Simulation summary

1. Rb2OsO4 (P-62m, No. 189): DFT-HSE06 net magnetic moment 0.00 μB per formula unit
2. CdSb2 (I4_1/amd, No. 141): r2SCAN+rVV10 total spin moment 0.00 μB/formula unit
3. romarchite (tin monoxide): HSE06+D3 net moment 0.00 μB/formula unit
4. TmAgGe2S4 (Cm): r2SCAN+rVV10 (remark: 4f moments left out) total spin moment per formula unit 0.00 μB
5. Na4CuTeO6 (C2/m, No. 12): DFT-r2SCAN magnetic moment 0.00 μB per formula unit
6. HfVMo (Imma, No. 74): DFT-PBE magnetic moment 0.00 μB/formula unit
7. In3VO6 (R-3, No. 148): r2SCAN+U (remark: the magnetic order is undecided) magnetic moment 2.0 μB/formula unit
8. BaSrRu2O6 (Imm2, No. 44): SCAN magnetic moment 0.00 μB/formula unit
9. As5Se8 (F-43m, No. 216): r2SCAN+rVV10 net magnetic moment per f.u. 0.00 Bohr magnetons
10. AuAsF8 (P-1, No. 2): r2SCAN+D4 total magnetic moment 0.00 μB per formula unit
11. Li2CaBr4 (C2/m): DFT-r2SCAN total spin moment 0.00 μB per formula unit
12. CrCoP2 (Pmc2_1, No. 26): DFT-r2SCAN net moment per formula unit 0.00 μB
13. Pt2IBr3 (Cc): HSE06+D3 magnetic moment per formula unit 0.00 μB
14. CrGeTe4 (Imma, No. 74): r2SCAN+rVV10 net magnetic moment per f.u. 2.23 Bohr magnetons
15. BaCu4N2 (C2/m, No. 12): DFT-r2SCAN magnetic moment per formula unit 0.00 μB
16. CuZn4O5 (Imm2, No. 44): DFT-PBEsol (remark: another spin order may be lower) magnetic moment per formula unit 0.92 μB